DFT results

Within r²SCAN+U, with HSE06's ε∞, monoclinic Ba8Mn8O21 (space group Pm) is found to have a static dielectric constant ε0 of 16.6.
Within HSE06 + SOC, tetragonal AgIn2AsSe2 (space group I-4m2) is found to have an electron effective mass of 0.07 m_e.
trigonal Cd3HgZn2Te6 (space group P3m1) was studied in Stillinger-Weber (force field), where its volume per atom equals 31.9 Å³/atom.
Within r²SCAN+rVV10, In2AsP (space group P-4m2) (at 300 K) is found to have a median mean free path of heat carriers of 950 nm, a median velocity of the phonons responsible for heat conduction of 2.4 km/s and a median τph (heat carriers) of 400 ps.